| compound | space group | theory | result | expt. |
|---|---|---|---|---|
| InO12P3Ti2 | R-3c | r²SCAN+U | hole mass (in the ab plane) 9.4 m_e; hole mass (along c) 2.5 m_e | - |
| MoP2O7 | C2/c | r²SCAN+U | hole mass (at 2° from a) 4.5 m_e; hole mass (at 2° from the normal to the ab plane) 5.0 m_e; hole mass (along b) 5.5 m_e | - |
| CaCe2Rb2Se6 | C2/m | r²SCAN+rVV10 | hole mass (along b) 1.6 m_e; hole mass (at 4° from a) 2.3 m_e; hole mass (at 4° from the normal to the ab plane) 5.7 m_e | - |
| CHfLiO7P | Pmn21 | r²SCAN | hole mass (along a) 7.2 m_e; hole mass (along c) 25 m_e | - |
| Br4Cs2O2Pu | P21/c | r²SCAN+rVV10 | hole mass (along b) 6.2 m_e; hole mass (at 4° from c) 7.4 m_e; hole mass (at 4° from the normal to the bc plane) 34 m_e | - |
| C5H12ClN | P21/c | r²SCAN+rVV10 | hole mass (along b) 2.8 m_e; hole mass (at 25° from c) 10 m_e; hole mass (along [101]) 16 m_e | - |
| K2CuBr3 | Pnma | r²SCAN+rVV10 | hole mass (along b) 1.9 m_e; hole mass (along a) 33 m_e; hole mass (along c) 36 m_e | - |
| Ag8SiSe6 | Pmn21 | r²SCAN | hole mass (along b) 1.2 m_e; hole mass (along c) 1.5 m_e; hole mass (along a) 2.2 m_e | - |
| H6NaSrY | P3 | r²SCAN | hole mass (in the ab plane) 2.3 m_e; hole mass (along c) 1.5 m_e | - |
| potassium tetrafluoromanganate(III) | P21/c | r²SCAN+U | hole mass (along b) 2.6 m_e; hole mass (along c) 2.8 m_e | - |
| CdTe | I4/m | r²SCAN+rVV10 | hole mass (in the ab plane) 2.0 m_e; hole mass (along c) 0.21 m_e | CdTe (zincblende, F-43m): hole mass 0.66 m_e (77 K), hole mass 0.66 m_e |
| FeO24P6Sn3 | R3 | r²SCAN+U | hole mass (in the ab plane) 26 m_e; hole mass (along c) 33 m_e | - |
| C36H34CoN2O6 | P-1 | r²SCAN+rVV10 | hole mass (along [110]) 6.8 m_e | - |
| NiO8S2Sn | C2/m | r²SCAN+U | hole mass (along b) 1.7 m_e; hole mass (at 2° from [10−1]) 3.7 m_e; hole mass (at 4° from [101]) 14 m_e | - |
| CaF7V | P21/m | r²SCAN | hole mass (along b) 8.8 m_e; hole mass (at 20° from [10−1]) 9.4 m_e; hole mass (at 5° from [101]) 11 m_e | - |
| Rb2S2SeSi | C2/m | r²SCAN+rVV10 | hole mass (along b) 1.2 m_e; hole mass (at 11° from the normal to the ab plane) 1.7 m_e; hole mass (at 11° from a) 4.3 m_e | - |
| As2NaO8Pa | I-4m2 | r²SCAN | hole mass (in the ab plane) 4.6 m_e; hole mass (along c) 4.9 m_e | - |
| CuMgO8S2 | P21/c | r²SCAN | hole mass (at 9° from a) 2.5 m_e; hole mass (along b) 3.2 m_e; hole mass (at 9° from the normal to the ab plane) 6.8 m_e | - |
| Fe2MgO6S2Sr4 | P-4m2 | r²SCAN | hole mass (in the ab plane) 1.3 m_e | - |
| CsF6ScSr | Imma | r²SCAN | hole mass (along b) 2.5 m_e | - |
| C16H14CuIN2S3 | P-1 | r²SCAN+rVV10 | hole mass (along a) 9.5 m_e | - |
| Ca6Co3O12Rh | P-1 | r²SCAN+U | hole mass (at 21° from [111]) 3.4 m_e; hole mass (at 12° from [1−11]) 5.2 m_e; hole mass (at 12° from [10−1]) 8.2 m_e | - |
| CaCl8Li2Np | P-1 | r²SCAN+rVV10 | hole mass (at 12° from b) 16 m_e; hole mass (at 14° from the normal to the ab plane) 34 m_e | - |
| NbOICl2 | C2 | r²SCAN+rVV10 | hole mass (along b) 1.3 m_e; hole mass (at 19° from the normal to the ab plane) 7.6 m_e; hole mass (at 19° from a) 9.4 m_e | - |
| Na3In3TcO8 | R-3m | r²SCAN | hole mass (in the ab plane) 5.4 m_e; hole mass (along c) 18 m_e | - |
| CsNaIrCl6 | P312 | r²SCAN+rVV10 | hole mass (in the ab plane) 7.3 m_e; hole mass (along c) 34 m_e | - |
| F6MgNi | R-3m | r²SCAN+U+rVV10 | hole mass (in the ab plane) 9.2 m_e; hole mass (along c) 11 m_e | - |
| SnV2WO8 | Cmmm | r²SCAN+U | hole mass (along b) 2.2 m_e; hole mass (along a) 2.5 m_e; hole mass (along c) 16 m_e | - |